monoclinic KCN<sub>4</sub>HO<sub>5</sub> [Cc, monoclinic] was studied in DFT-r2SCAN, where its bulk over shear modulus equals 2.12, its longitudinal sound speed equals 3.71 km/s, its transverse sound speed equals 2.00 km/s, its mean sound speed equals 2.23 km/s, its Debye temperature equals 289 K and its minimum lattice thermal conductivity equals 0.81 W/(m K).
Within r2SCAN+U, CoTi4(PO4)6 [R-3] is found to have a bulk over shear modulus of 2.05, a longitudinal sound speed of 7.94 km/s, a transverse sound speed of 4.32 km/s, a mean sound speed of 4.82 km/s, a Debye temperature of 618 K and a minimum lattice thermal conductivity of 1.7 W/(m K).
Within DFT-r2SCAN, Ca2MgPt3Si4 [P-4m2] (remark: metallic, and in good metals electrons carry most of the heat) is found to have a bulk over shear modulus of 2.68, a longitudinal sound speed of 4.85 km/s, a transverse sound speed of 2.42 km/s, a mean sound speed of 2.72 km/s, a Debye temperature of 309 K and a minimum lattice thermal conductivity of 0.79 W/(m K).
trigonal KCoAu<sub>3</sub>(CN)<sub>6</sub> [P312, trigonal] was studied in DFT-r2SCAN, where its bulk over shear modulus equals 3.00, its longitudinal sound speed equals 3.33 km/s, its transverse sound speed equals 1.60 km/s, its mean sound speed equals 1.80 km/s, its Debye temperature equals 203 K and its minimum lattice thermal conductivity equals 0.52 W/(m K).